First-principles data

Ac(CN₂)I (P2₁/m) by DFT (r2SCAN) => me* (18° from [100]) 0.66 m_0, electron effective mass at 18° from c* 1.5 m_0, b-axis electron effective mass 4.9 m_0
Ba₄Cu₃Al (Pmm2) by DFT (r2SCAN) => imaginary part of the interband dielectric function at 3 eV 7.9, imaginary part of the interband dielectric function at 5 eV 3.2
HfVO₄ (C2/m), for T = 300 K by r2SCAN+U => frequency ω at which the normalized cumulative κL of 100 nm grains reaches 50% 75 cm-1, frequency ω at which the normalized cumulative κL of 100 nm grains reaches 90% 308 cm-1
BaB₂Se₄ (Cccm), N at the Se position, crystallographic site 8l, atomic coordinates 0.25, 0.89, 0 by r2SCAN+rVV10 with HSE06 band edges => transition level ε(0/-) measured from the VBM 0.96 eV, transition level ε(0/-) measured down from the CBM 1.58 eV
BaSrZnWO₆ (F-43m) by DFT (r2SCAN) => Kurtz–Perry effective second-harmonic generation coefficient dKP 0.32 pm/V, maximum second-order NLO coefficient d for co-polarized fundamental and SH waves 0.43 pm/V, refraction index 2.113, Miller coefficient 0.008 pm/V
Tl₂ScNpS₄ (P2/m) by r2SCAN+rVV10 => average volume of thallium atoms by Bader partitioning 29.0 Å3, average volume of scandium atoms by Bader partitioning 10.6 Å3, average volume of neptunium atoms by Bader partitioning 20.4 Å3, average volume of sulfur atoms by Bader partitioning 27.7 Å3
Fe₂AlS₂ (I4/mmm), cell parameters taken from Fe₂TlS₂ by SCAN => density of states within about 0.2 eV of the Fermi energy 0.352 states/eV per atom
Na14Mg2Te9 (P-3), Co on Mg's site by r2SCAN+rVV10 with HSE06 band edges => emission bandwidth at 300 K for hole capture by a center of charge -1 0.31 eV
Ba₂CaMg₃ (P4/mmm) by DFT (r2SCAN) => wavelength of the dip in reflectivity 630 nm, reflectance at the local minimum of the reflection spectrum 52 %
Sc3S (Cmcm), (021) surface by r2SCAN+rVV10 => specific surface energy 1.30 J m-2
ScNiRhPt (Pmmm) by DFT (r2SCAN) => L* (CIELAB colour) 79, a* coordinate in CIELAB color space 1, b* -4, C*ab 4
NaErW₂O₈ (I-4) by r2SCAN shifted to the HSE06 gap => n∞ 2.02, electronic contribution to the dielectric constant 4.09, refractive index at a wavelength of 589 nm 2.06, birefringence Δn at long wavelengths 0.053, refractive-index anisotropy at 589 nm 0.057, Abbe number (νd) 36
ordered InP₀.₇₅Sb₀.₂₅ (R3m), neutral P on the Sb site, periodic cell with 32 atoms by HISS => calculated largest spacing between adjacent energy levels near the Fermi level 0.455 eV, calculated E_LUMO − E_HOMO 0.455 eV
AgInCr4Se8 (F-43m) by DFT (r2SCAN) => Pugh ratio (K/G) 2.60, longitudinal speed of sound 4.40 km/s, transverse sound velocity 2.22 km/s, Debye velocity 2.49 km/s, Debye temperature 263 K, minimal lattice thermal conductivity (k_min) 0.62 W/mK
silver bismuth selenide (AgBiSe₂) (R-3m) by r2SCAN+rVV10 => average volume of silver atoms by Bader partitioning 34.4 Å3, average volume of bismuth atoms by Bader partitioning 23.6 Å3, average volume of selenium atoms by Bader partitioning 34.1 Å3
YCrWO₆ (Pna2₁), for T = 600 K by r2SCAN+U => frequency ω at which the normalized cumulative κL of 100 nm grains reaches 50% 79 cm-1, frequency ω at which the normalized cumulative κL of 100 nm grains reaches 90% 201 cm-1